Calculated properties

With optB88-vdW, we obtain for Pt3Ag5 [R-3m] (remark: doubtful) a DOS near EF (about ±0.2 eV) of 0.377 states/eV per atom. With MS0, we obtain for BaHSI [P6_3mc] a me* of 0.79 mₑ. In the lab, CoTiO3 (R-3) shows a formation enthalpy of -291.5 kcal/mol (298 K). With DFT-LDA, we obtain for CoTiO3 [R-3] a formation energy per atom of -2.36 eV/atom. With r²SCAN, we obtain for the (100) surface of Ba5Sr4 [I4/mmm] (2 Ba termination above Sr) an electron work function of 2.37 eV. With r2SCAN+rVV10, we obtain for Rb3Mg2US6 [C2/m] a mean net atomic charge of Rb from Bader analysis of 0.79 e, a mean net atomic charge of Mg from Bader analysis of 1.71 e, a mean net atomic charge of U from Bader analysis of 2.21 e and a mean net atomic charge of S from Bader analysis of -1.34 e. With HISS, we obtain for the (110) surface of SrCaAuAg [F-43m] (7.9 Å film) a calculated VBM–CBM gap of 0.00 eV. With r2SCAN+rVV10, we obtain for Nb2PtS6 [C2/m] a main component Vzz of the EFG tensor at Nb of -4.84 ×10²¹ V/m², a (Vxx − Vyy)/Vzz at the Nb site of 0.82, an absolute value of the nuclear quadrupole coupling constant of niobium of 37.4 MHz and a maximum niobium nuclear quadrupole resonance (NQR) frequency of 5.88 MHz. Calculations on ThNiCd [Cmcm] with r²SCAN yield a free-carrier plasma energy without interband screening of 4.15 eV, a lowest principal unscreened plasma frequency of 2.70 eV, a lowest plasmon frequency of 13.07 eV, a plasmonic figure of merit −ε′/ε″ at 633 nm of 0.17, a percentage of solar radiation absorbed by an opaque slab of 38 % and a luminous transmittance T_lum for a 10 nm thin film of 20 %. With r²SCAN, we obtain for PtAuAl2 [P4mm] a reflection dip wavelength λ_dip of 460 nm and a reflectance at the dip of 45 %. Calculations on CsSrH2F [P4/mmm] (+3% biaxial strain in the (001) plane) with GGA-PBEsol yield an average ε∞ of 2.972, a n_avg (long-wavelength limit, mean over directions) of 1.724 and an optical birefringence (extraordinary minus ordinary) of -0.026. Calculations on Ti2FeIr2PdAl2 [P-4m2] with SevenNet-l3i5 (machine-learned potential) yield a formation energy per atom of -0.88 eV/atom. With r2SCAN+rVV10 with HSE06 band edges, we obtain for the ScPd3(110)/InGaP2(100) [zincblende (110)] contact (remark: this method failed a lab check: a barrier's change between two metals on one substrate) an Ec − EF at the interface of 0.97 eV and an EF − Ev at the interface of 0.81 eV.